According to r²SCAN+rVV10, rhombohedral Ag3TeSe (#166) has a density of states at the Fermi energy of 0.012 per eV per atom.
According to r²SCAN+rVV10, hexagonal Ca6PtSb2 (#189) has a density of states at the Fermi energy of 0.46 per eV per atom.
According to r²SCAN, orthorhombic NbPdB (#63) has a density of states at the Fermi energy of 0.45 per eV per atom.
According to r²SCAN, orthorhombic Ti5Ru6Al (#71) has a density of states at the Fermi energy of 0.23 per eV per atom.
According to r²SCAN, rhombohedral Ti2Co2Sn (#166) has a density of states at the Fermi energy of 0.61 per eV per atom.
At the r²SCAN level, Ta2WZn (P4/mmm) shows a density of states at the Fermi energy of 0.29 per eV per atom.
At the r²SCAN level, orthorhombic Ba6Ag5 (#71) shows a density of states at the Fermi energy of 0.94 per eV per atom.
According to r²SCAN, tetragonal CaIrGe2Si (#107) has a density of states at the Fermi energy of 0.34 per eV per atom.
At the r²SCAN+rVV10 level, monoclinic CuSnSbTe3 (#11) shows a density of states at the Fermi energy of 0.26 per eV per atom.
According to r²SCAN, Fe (R-3m) has a density of states at the Fermi energy of 0.92 per eV per atom.
At the r²SCAN level, tetragonal ScZrSn (#129) shows a density of states at the Fermi energy of 0.54 per eV per atom.
According to r²SCAN, YZr3 (P63/mmc) has a density of states at the Fermi energy of 0.68 per eV per atom.
According to r²SCAN, trigonal La2Pd6Zn (#164) has a density of states at the Fermi energy of 0.26 per eV per atom.
At the r²SCAN level, SrNi2In (R3m) shows a density of states at the Fermi energy of 0.58 per eV per atom.
According to r²SCAN, Zr2Cr4Al3C3 (C2/c) has a density of states at the Fermi energy of 0.43 per eV per atom.
According to r²SCAN, NbV2In (P4/mmm) has a density of states at the Fermi energy of 0.44 per eV per atom.